Calculated properties

We ran r2SCAN+rVV10 on Ge<sub>0.41</sub>As<sub>0.2</sub>Te<sub>0.39</sub> glass (remark: a learned potential made the glass) and found that its mass per unit volume is 5.333 g/cc, its elastic modulus (E) is 30.9 GPa, its mean number of nearest neighbours is 3.03, its average nearest-neighbor bond length is 2.601 Å and its formation energy per atom is 0.0759 eV per atom.
We ran r2SCAN meta-GGA on monoclinic SrSiF<sub>6</sub>·2H<sub>2</sub>O (C2/m, monoclinic) and found that its crystal density is 3.13 g/cc, its energy above the lowest-energy combination of other phases is 38 meV per atom and its energy of cohesion is 4.48 eV per atom. Experimentally, SrSiF6(H2O)2 (monoclinic, P21/c) has a density of 2.99 g/cm³ (290.65 K).